V2Sn (I4/mmm); r²SCAN+SOC; volume of the unit cell: 93.97 Å³; number of atoms in the cell: 6
Ba2STe (R-3m); PBEsol+D3(BJ); unit-cell volume (hexagonal axes): 424.3 Å³; number of atoms in the cell: 12
SrCaN4 (C2); PET-MAD-S 1.6 (machine-learned potential); cell volume V: 170.7 Å³; number of formula units Z: 2; volume per atom: 14.22 Å³
SrH2Cl4 (Fddd); r²SCAN+rVV10; unit cell volume (Z = 8): 1233 Å³; volume per atom: 22.01 Å³
Au2N3I (R-3m); SevenNet-l3i5 (machine-learned potential) (remark: doubtful: it relaxed to a cell whose proportions differ from the given one's by over 8%); unit-cell volume (hexagonal axes, Z = 6): 627.3 Å³
Cr2Mn5SbO12 (C2/m); PBE+U; unit cell volume: 427.2 Å³; number of atoms in the cell: 40
ZrCl4 (Cmmm); r²SCAN+D4; unit cell volume (Z = 2): 273.4 Å³
Hf2NH2 (P-3m1); r²SCAN+rVV10; unit cell volume: 48.35 Å³; number of atoms in the cell: 5; volume per atom: 9.670 Å³